Computed values

According to PBEsol, Sc2O3 (space group P63/mmc) has a volume of the conventional unit cell of 121.5 Å³ and a number of atoms in the cell of 10.